Calculated properties

compound & space group & system & functional & maximum first-shell Ir–neighbour separation r$_{max}$ [Å] & mean strain normal to the load axis [%] \\
\hline
IrSn4 & Ccce & +1% uniaxial strain along [001] & r2SCAN meta-GGA & 2.774 & -0.230 \\